DFT results

When orthorhombic Ba4Mn3O10B (No. 38) is calculated with r2SCAN+U, the distance to the next valence band of its spin is 0.06 eV. When holes in the valence band of hexagonal Ni3Cs2S4 (No. 194) is calculated with HSE06 with spin–orbit coupling, the Seebeck coefficient at 900 K (doping 1e+18 per cm³) is 728 μV/K, the Seebeck coefficient at 900 K (doping 1e+19 per cm³) is 530 μV/K, the Seebeck coefficient at 900 K (doping 1e+20 per cm³) is 331 μV/K and the Seebeck coefficient at 900 K (doping 1e+21 per cm³) is 136 μV/K. We ran r²SCAN on orthorhombic AuPd4La (No. 65) and found that its reflectance (450 nm) is 56 %, its reflectance (550 nm) is 60 %, its reflectance (633 nm) is 60 % and its reflectance (650 nm) is 60 %. When substitutional As on the Si site in tetragonal SiSe2 (No. 122) is calculated with HSE06, the transition level above valence band (+1/0) is 1.39 eV, the transition level below conduction band (+1/0) is 1.89 eV, the transition level above valence band (0/-1) is 1.66 eV and the transition level below conduction band (0/-1) is 1.61 eV. We ran r²SCAN on tetragonal Rh4RuZr5 (No. 123) and found that its width of hyperbolic range is 0.00 eV and its mean interband ε2 from 800 to 2500 nm is 27. When tetragonal NiCoBaP2 (No. 119) is calculated with r²SCAN, the plasma frequency is 3.31 eV, the rms Fermi velocity is 3.48 ×10⁵ m/s, the resistivity times mean free path is 16.9 ×10⁻¹⁶ Ω m², the lowest plasma frequency is 2.73 eV, the highest plasma frequency is 3.57 eV and the resistivity times mean free path along best axis is 14.3 ×10⁻¹⁶ Ω m². When orthorhombic PdRb2S2 (No. 71) is calculated with r2SCAN+rVV10, the electron density of states mass is 3.4 m_e, the effective density of conduction states at 300 K is 1.6e+20 per cm³, the distance to the next conduction band is 2.48 eV, the hole mass is 1.5 m_e, the hole density of states mass is 3.7 m_e and the effective density of valence states at 300 K is 1.8e+20 per cm³. We ran r2SCAN+rVV10 with HSE06 band edges on orthorhombic MoO3(100) on rock-salt NaI(110) and found that its valence offset (film less substrate) is -2.83 eV and its conduction offset (film less substrate) is -4.09 eV. When triclinic C20H8CoN6S8 (No. 2) is calculated with r2SCAN+rVV10, the other spins edge below the valence band top is 0.02 eV and the other spins edge above the conduction band bottom is 0.08 eV. When Bi2Cu(SeO3)4 (P21/c) is calculated with r²SCAN, the volume is 15.6 Å³/atom. When a random alloy of BeS0.754Se0.246 (F-43m) is calculated with HSE06, the calculated band gap with spin-orbit coupling is 3.75 eV, the calculated gap bowing is 0.62 eV and the bowing with spin-orbit coupling is 0.71 eV. We ran r²SCAN on orthorhombic Ni4Au5Pd (No. 65) (remark: doubtful: two programs disagree under PBEsol) and found that its lattice constant b is 18.53 Å.